First-principles data

Zn₃Sn₂Se₅ (zinc tin selenide) (space group I4/mmm)
functional: r²SCAN
unit cell volume (Z = 2): 445.5 Å³
volume per atom: 22.28 Å³

Nd3MgAlS7 (space group P63)
functional: r²SCAN
unit cell volume: 536.4 Å³
number of atoms in the cell: 24

Sn₂TiSe₄Te₂ (space group C2/m)
functional: HSE06+D3(BJ)
cell volume V: 448.3 Å³
number of formula units Z: 2

ordered LiTa₀.₅Nb₀.₅O₃ (space group P4mm)
functional: SevenNet-l3i5+D3(BJ) (machine-learned potential)
unit cell volume: 126.8 Å³
number of atoms in the cell: 10
volume per atom: 12.68 Å³

TlMgPuBr₆ (thallium magnesium plutonium bromide) (space group P-31c)
functional: r2SCAN+rVV10
cell volume: 620.1 Å³
number of atoms in the cell: 18
volume per atom: 34.45 Å³

Ag2SrI4 (space group C2/m)
functional: r²SCAN
volume of the unit cell (Z = 2): 563.4 Å³

InS (indium sulfide) (space group P6₃/mmc)
functional: PET-OMat-S+D3(BJ) (machine-learned potential)
volume of the unit cell: 210.6 Å³
number of atoms in the cell: 8

intermetallic HfZrZn₂Al (space group Amm2)
functional: r²SCAN
unit cell volume: 175.2 Å³
number of atoms in the cell: 10
volume per atom: 17.52 Å³

intermetallic Ag₈In₃Sn (space group R3m)
functional: SG4
cell volume V (hexagonal axes): 698.8 Å³
number of atoms in the cell: 36

intermetallic Ti₄VIr₃ (space group Pmmm)
functional: r²SCAN
unit-cell volume: 117.8 Å³
number of atoms in the cell: 8

ordered Al₀.₅Ga₀.₅N (space group P3m1)
functional: PET-OMat-S (machine-learned potential)
unit cell volume (4 atoms): 44.74 Å³

ordered Sn₀.₅Ge₀.₅ (space group P6₃/mmc)
functional: GGA-PBEsol
remark: doubtful: it relaxed to a cell whose proportions differ from the given one's by over 8%
conventional cell volume (4 atoms): 99.01 Å³